SevenNet-0 (machine-learned potential) predicts that Cd₄S₂SeTe (Pmmm, #47) has a unit cell volume of 190.1 Å³ and a number of formula units Z of 1.
GGA-PBEsol gives ThAg₂ (P6/mmm, #191) a unit cell volume of 66.00 Å³, a number of atoms in the cell of 3 and a volume per atom of 22.00 Å³.
GGA-PBEsol predicts that YZnSn (P6₃/mmc, #194) has a cell volume of 130.3 Å³ and a number of atoms in the cell of 6.
PBE+U gives EuSm₂Se₄ (I4̄2d, #122) a cell volume of 721.0 Å³, a number of formula units Z of 4 and a volume per atom of 25.75 Å³.
SevenNet-l3i5 (machine-learned potential) gives SrCaW₂S₆ (P4/mmm, #123) (remark: doubtful: it relaxed to a cell whose proportions differ from the given one's by over 8%) a cell volume V of 219.4 Å³, a number of formula units Z of 1 and a volume per atom of 21.94 Å³.
r²SCAN+rVV10 gives Ga2SSe2 (P-3m1) a volume of the unit cell (5 atoms) of 106.0 Å³ and a volume per atom of 21.20 Å³.
r²SCAN gives HgNb2O6 (Pbcn) a unit cell volume (Z = 4) of 460.8 Å³ and a volume per atom of 12.80 Å³.
r²SCAN predicts that TiNiGa (P-62m) has a volume of the conventional unit cell of 122.7 Å³ and a number of atoms in the cell of 9.
AM05 predicts that UAsTe (P4/nmm, #129) has a unit-cell volume of 141.9 Å³ and a number of formula units Z of 2.
r²SCAN gives In5PAs4 (R3m) a volume of the unit cell (hexagonal axes, 30 atoms) of 837.6 Å³.
r²SCAN predicts that Fe₅Ge (P4/mmm, #123) has a unit cell volume (6 atoms) of 72.84 Å³ and a volume per atom of 12.14 Å³.
HSE06+D3(BJ) gives ZrTaSi₂Te₂ (Imma, #74) a conventional cell volume of 479.3 Å³ and a number of formula units Z of 4.